Calculated properties

r²SCAN gives W$_5$V$_4$Ti [P4/mmm] a cell volume (10 atoms) of 147.1 Å³. r²SCAN predicts that Zn3O [P2221] has a cell volume of 1043 Å³ and a number of formula units Z of 20. MACE-MPA-0 (machine-learned potential) predicts that AgAu4In [P-6m2] has a cell volume (6 atoms) of 114.0 Å³. r²SCAN gives RuPdF$_6$ [R$\bar{3}$] a cell volume (hexagonal axes, Z = 3) of 314.6 Å³. PET-OMAD-S (machine-learned potential) gives SnSi$_3$ [Fmm2] a cell volume of 391.8 Å³ and a number of formula units Z of 4. r²SCAN gives Cu$_3$NiTi$_2$ [Fddd] a cell volume (Z = 8) of 614.4 Å³. r²SCAN+rVV10 predicts that PbP2O6 [P-1] has a cell volume (18 atoms) of 263.5 Å³. r²SCAN-L predicts that PtNiCoAl3 [P4mm] has a cell volume (Z = 1) of 75.36 Å³. HSE12s predicts that Bi$_2$La$_8$As$_3$PTe$_2$ [C2/m] has a cell volume (Z = 2) of 1022 Å³. GGA-PBEsol predicts that Nb$_3$TaB$_3$C [Cm] has a cell volume of 175.2 Å³ and a number of atoms in the cell of 16. GGA-PBEsol predicts that GaPtSc [P$\bar{6}$m2] has a cell volume (Z = 1) of 50.08 Å³. PET-OMat-S (machine-learned potential) predicts that In$_4$AuAgNi$_2$Cu$_2$ [Cm] has a cell volume of 361.0 Å³ and a number of atoms in the cell of 20. GGA-PBEsol gives AlRuCe$_2$O$_6$ [P4/mmm] a cell volume of 111.4 Å³ and a number of formula units Z of 1. GGA-PBE gives kesterite-type SnZnCu$_2$Se$_4$ a cell volume (16 atoms) of 383.8 Å³. r²SCAN+rVV10 gives K$_2$HF [P4/mmm] a cell volume of 78.82 Å³ and a number of atoms in the cell of 4. r²SCAN predicts that TaCuO$_3$ [C2/m] has a cell volume (Z = 8) of 549.6 Å³. GGA-PBE gives NaB2F7 [Cmcm] a cell volume (40 atoms) of 646.8 Å³. r²SCAN gives SnZnIrRh [F$\bar{4}$3m] a cell volume (16 atoms) of 241.6 Å³. AM05 predicts that Zn$_3$STe$_2$ [Imm2] has a cell volume (12 atoms) of 298.7 Å³ and a volume per atom of 24.89 Å³. PBEsol+D3(BJ) gives Tl$_2$Rb$_2$BrCl$_5$ [I4mm] a cell volume of 669.3 Å³ and a number of atoms in the cell of 20. r²SCAN gives PtNa$_2$O$_3$ [Fddd] a cell volume (96 atoms) of 1067 Å³. r²SCAN gives Ga$_2$InP$_3$ [C222] a cell volume (24 atoms) of 527.7 Å³ and a volume per atom of 21.99 Å³. GGA-PBEsol predicts that Al$_5$In$_2$P$_3$As$_4$ [R3m] has a cell volume (hexagonal axes) of 973.9 Å³ and a number of formula units Z of 3. r²SCAN gives PtMnO$_4$ [I4$_1$md] a cell volume (Z = 4) of 241.2 Å³ and a volume per atom of 10.05 Å³.